Computed values

r²SCAN gives Sc5N4 (R-3m) an interband ε2 (0.5 eV) of 33, an interband ε2 (0.75 eV) of 24, an interband ε2 (1 eV) of 25, an interband ε2 (1.25 eV) of 10, an interband ε2 (1.5 eV) of 10 and an interband ε2 (2 eV) of 3.1.
r²SCAN gives Sc3ZnC4 (No. 71) an interband ε2 (0.5 eV) of 34, an interband ε2 (0.75 eV) of 27, an interband ε2 (1 eV) of 23, an interband ε2 (1.25 eV) of 24, an interband ε2 (1.5 eV) of 12 and an interband ε2 (2 eV) of 11.
r²SCAN gives HfNiSb (No. 216) an interband ε2 (3 eV) of 15 and an interband ε2 (5 eV) of 13.
r²SCAN gives BaPt2Ge2 (No. 139) an interband ε2 (0.5 eV) of 46, an interband ε2 (0.75 eV) of 31, an interband ε2 (1 eV) of 28, an interband ε2 (1.25 eV) of 27, an interband ε2 (1.5 eV) of 25 and an interband ε2 (2 eV) of 12.
r²SCAN gives Sr2Zn3Ge (No. 69) an interband ε2 (3 eV) of 7.2 and an interband ε2 (5 eV) of 4.9.
r²SCAN predicts that Zr2Ru3Ga2 (No. 12) has an interband ε2 (0.5 eV) of 32, an interband ε2 (0.75 eV) of 21, an interband ε2 (1 eV) of 20, an interband ε2 (1.25 eV) of 19, an interband ε2 (1.5 eV) of 23 and an interband ε2 (2 eV) of 22.
r²SCAN gives Sc8CO3S3 (R-3m) an interband ε2 (0.5 eV) of 63, an interband ε2 (0.75 eV) of 32, an interband ε2 (1 eV) of 26, an interband ε2 (1.25 eV) of 26, an interband ε2 (1.5 eV) of 16 and an interband ε2 (2 eV) of 8.6.
r²SCAN gives ScAu6In (C2/m) an interband ε2 (3 eV) of 13 and an interband ε2 (5 eV) of 5.9.
r²SCAN gives Am2O2Cl (No. 164) an interband ε2 (0.5 eV) of 7.2, an interband ε2 (1.5 eV) of 0.31 and an interband ε2 (2 eV) of 1.2.
r²SCAN gives Sr2Cu4BiSb3 (No. 115) an interband ε2 (3 eV) of 16 and an interband ε2 (5 eV) of 6.6.
r²SCAN gives Mg5PdZn4 (No. 123) an interband ε2 (3 eV) of 7.2 and an interband ε2 (5 eV) of 1.8.
r²SCAN predicts that EuGaAl3 (No. 107) has an interband ε2 (3 eV) of 24 and an interband ε2 (5 eV) of 5.3.
r²SCAN gives NbVNi2 (P4/mmm) an interband ε2 (3 eV) of 18 and an interband ε2 (5 eV) of 10.
r²SCAN predicts that TmAu3 (Pmmn) has an interband ε2 (0.5 eV) of 66, an interband ε2 (0.75 eV) of 68, an interband ε2 (1 eV) of 34, an interband ε2 (1.25 eV) of 24, an interband ε2 (1.5 eV) of 18 and an interband ε2 (2 eV) of 15.
r²SCAN gives Ni (No. 166) an interband ε2 (3 eV) of 10 and an interband ε2 (5 eV) of 3.8.
r²SCAN gives Ca3Sn (No. 194) an interband ε2 (3 eV) of 9.0 and an interband ε2 (5 eV) of 5.3.
r²SCAN predicts that Li4MgPt2Zn (No. 115) has an interband ε2 (3 eV) of 7.5 and an interband ε2 (5 eV) of 3.2.
r²SCAN gives Hf2B3 (No. 63) an interband ε2 (3 eV) of 15 and an interband ε2 (5 eV) of 9.2.
r²SCAN gives Na3Sr7Pt2 (Cmmm) an interband ε2 (3 eV) of 2.3 and an interband ε2 (5 eV) of 1.4.
r²SCAN predicts that Zr2NbB6 (No. 191) has an interband ε2 (0.5 eV) of 32, an interband ε2 (0.75 eV) of 28, an interband ε2 (1 eV) of 21, an interband ε2 (1.25 eV) of 18, an interband ε2 (1.5 eV) of 13 and an interband ε2 (2 eV) of 15.
r²SCAN gives alpha-ThSi2-type LaSi2 (No. 141) an interband ε2 (3 eV) of 15 and an interband ε2 (5 eV) of 7.9.
r²SCAN predicts that Hf4C2Te (No. 166) has an interband ε2 (3 eV) of 8.1 and an interband ε2 (5 eV) of 10.
r²SCAN gives La2Cu4ZnSn (P-3m1) an interband ε2 (3 eV) of 10 and an interband ε2 (5 eV) of 7.0.
r²SCAN predicts that TaNb5Sn2 (No. 115) has an interband ε2 (0.5 eV) of 84, an interband ε2 (0.75 eV) of 50, an interband ε2 (1 eV) of 36, an interband ε2 (1.25 eV) of 34, an interband ε2 (1.5 eV) of 29 and an interband ε2 (2 eV) of 25.
r²SCAN gives Ta2Nb5Sn (I4/mmm) an interband ε2 (3 eV) of 16 and an interband ε2 (5 eV) of 15.
r²SCAN predicts that Ba2Zn3GaAl4 (No. 115) has an interband ε2 (0.5 eV) of 46, an interband ε2 (0.75 eV) of 27, an interband ε2 (1 eV) of 19, an interband ε2 (1.25 eV) of 14, an interband ε2 (1.5 eV) of 18 and an interband ε2 (2 eV) of 21.
r²SCAN gives WMo3 (R-3m) an interband ε2 (0.5 eV) of 16, an interband ε2 (0.75 eV) of 21, an interband ε2 (1 eV) of 20, an interband ε2 (1.25 eV) of 18, an interband ε2 (1.5 eV) of 20 and an interband ε2 (2 eV) of 31.
r²SCAN gives CaLa2Pd4Al3 (P-4m2) an interband ε2 (3 eV) of 7.4 and an interband ε2 (5 eV) of 6.1.
r²SCAN predicts that La2NiAu3Al4 (P-4m2) has an interband ε2 (3 eV) of 8.0 and an interband ε2 (5 eV) of 7.6.
r²SCAN predicts that Y3RuAl3Sn2 (No. 189) has an interband ε2 (0.5 eV) of 23, an interband ε2 (0.75 eV) of 24, an interband ε2 (1 eV) of 26, an interband ε2 (1.25 eV) of 20, an interband ε2 (1.5 eV) of 20 and an interband ε2 (2 eV) of 17.
r²SCAN predicts that V2CrRh (P4/mmm) has an interband ε2 (3 eV) of 26 and an interband ε2 (5 eV) of 11.
r²SCAN gives RhPd4Pt4 (No. 139) an interband ε2 (3 eV) of 12 and an interband ε2 (5 eV) of 4.4.